We ran r2SCAN meta-GGA on HfAs₂O₇ in C2/c and found that its electrons per atom (filled shells, O 2p) is 4.9 and its band centre from the valence band top (filled shells, O 2p) is -2.16 eV.

We ran r2SCAN meta-GGA on SrCu₄SbP₂ in P4/mmm and found that its field gradient Vzz (Sr) is -0.25 ×10²¹ V/m², its field gradient's asymmetry (Sr) is 0.00, its quadrupole coupling size (Sr) is 1.87 MHz, its highest NQR line (Sr) is 0.311 MHz, its field gradient Vzz (Cu) is -3.44 ×10²¹ V/m² and its field gradient's asymmetry (Cu) is 0.04.

When a missing Ga atom (v_{Ga}) in ordered Ga₀.₇₅Al₀.₂₅N in P4̄3m (under the most favorable growth conditions for the defect) is calculated with r2SCAN with HSE06 band edges (remark: further charges may be stable), the formation energy with Fermi level in mid gap is 7.11 eV.

We ran r2SCAN meta-GGA on thortveitite-type Sc₂Ge₂O₇ and found that its volume is 12 Å³ per atom.

When La₂FeGeO₆ in P1̄ is calculated with r2SCAN+U, the rms displacement at 298 K (Ge, a) is 0.058 Å, the rms displacement at 298 K (Ge, b) is 0.058 Å, the rms displacement at 298 K (Ge, c) is 0.059 Å, the rms displacement at 298 K (O, a) is 0.099 Å, the rms displacement at 298 K (O, b) is 0.098 Å and the rms displacement at 298 K (O, c) is 0.100 Å.

When Zr₃Ti₄ in P6₃/m is calculated with r2SCAN meta-GGA, the plasma frequency is 2.29 eV, the rms Fermi velocity is 2.15 ×10⁵ m/s, the resistivity times mean free path is 24.2 ×10⁻¹⁶ Ω m², the lowest plasma frequency is 2.11 eV, the highest plasma frequency is 2.60 eV and the resistivity times mean free path along best axis is 21.2 ×10⁻¹⁶ Ω m².

We ran r2SCAN+rVV10 on Tl3LaTm2Se6 in C2/m and found that its electron mass (at 7° from a) is 0.57 m_e, its electron mass (along b) is 0.96 m_e and its electron mass (at 7° from the normal to the ab plane) is 1.0 m_e.

When CdBr2 on WSeTe is calculated with r2SCAN+rVV10, the binding energy is 12.6 meV/Å², the spacing is 3.74 Å and the interface dipole is -0.0459 eV.

We ran r2SCAN meta-GGA on the LaMg₄Cu (112̄0) surface in P6̄2m (Mg-terminated, with 2 La beneath) and found that its work function is 3.1 eV.

When a missing B atom (v_{B}) in zinc-blende BP in F4̄3m is calculated with the study of a defect (r2SCAN+rVV10, against HSE06's band edges), the defect's formation energy in mid-gap, under the growth that favours it is 3.46 eV.

When UCoAl in P6̄2m is calculated with r2SCAN meta-GGA, the mean interband ε2 from 800 to 2500 nm is 41.

When Pm-3m TiIr3(110) on Pnma Ca2GeO4(010) is calculated with r2SCAN+rVV10, the shortest distance across is 1.94 Å and the interface dipole is 2.11 eV.